Formula  Symmetry  Theory  Result
PdNi2  P-3m1, No. 164  PBE  unit cell volume 37.83 Å³; number of atoms in the cell 3; volume per atom 12.61 Å³
CuIn  P6/mmm  SOGGA  unit cell volume 107.0 Å³; number of formula units Z 3
VMo3N2  C2/m  PET-OMat-S (machine-learned potential)  conventional cell volume (24 atoms) 285.1 Å³
NbPtS2Se2  C2/m  rVV10  cell volume V 264.8 Å³; number of formula units Z 2